Simulation summary

Calculations on ScLiF4 (space group R-3m) with PBE yield a cell volume (hexagonal axes) of 206.8 Å³ and a number of atoms in the cell of 18.

Calculations on K1 Nb3 O8 (space group Cmcm) with PBEsol yield a conventional cell volume of 721.0 Å³, a number of atoms in the cell of 48 and a volume per atom of 15.02 Å³.

With r2SCAN, we obtain for FeCo8Ni23 (space group P4/mmm) a conventional cell volume of 342.4 Å³ and a number of formula units Z of 1.

With r2SCAN+D4, we obtain for Cd1 I2 (space group P4₂/nmc) a unit cell volume of 250.0 Å³ and a number of formula units Z of 2.

Calculations on Al1 In2 Mg6 (space group C2/c) with r2SCAN yield a unit-cell volume (Z = 4) of 796.0 Å³ and a volume per atom of 22.11 Å³.

With SevenNet-0 (machine-learned potential), we obtain for Ce1 Cu1 O1 Te1 (space group P4/nmm) a conventional cell volume (8 atoms) of 158.1 Å³.

With r2SCAN, we obtain for La5 Mg2 Sn1 (space group I4/mmm) a unit cell volume (Z = 2) of 517.9 Å³.

Calculations on rutile WO2 (space group P42/mnm) with LAK yield a unit cell volume of 68.29 Å³ and a number of formula units Z of 2.

With PET-MAD-S 1.6+D3(BJ) (machine-learned potential), we obtain for Ga2 In2 S2 Se1 Te1 (space group P3) a volume of the unit cell of 640.9 Å³ and a number of formula units Z of 3.

Calculations on CaIrO3 (space group Cmcm) with vdW-DF3-opt2 yield a volume of the unit cell of 225.6 Å³, a number of atoms in the cell of 20 and a volume per atom of 11.28 Å³.

Calculations on Co6 Fe2 Pd1 (space group C2/m) with r2SCAN yield a unit cell volume (18 atoms) of 208.7 Å³ and a volume per atom of 11.60 Å³.

With PBEsol, we obtain for Mg3 O4 Zn1 (space group P4/mmm) a cell volume of 75.60 Å³ and a number of formula units Z of 1.